Calculated properties

* B6CaN4O4 (C2/c, No. 15), temperature: 300: Boltzmann equation in r2SCAN mean lattice thermal conductivity at 300 K by the Boltzmann equation in r2SCAN 9.98 W/(m K), lattice thermal conductivity in r2SCAN at 300 K in the worst direction 3.24 W/(m K), ratio of the lattice thermal conductivity in r2SCAN at 300 K in the best direction to that in the worst 6, mean width of the phonons, as a share of their frequency, in r2SCAN at 300 K 1.4 %, share of the lattice thermal conductivity that is tunnelling between modes at 300 K by the Boltzmann equation in r2SCAN 5.19 %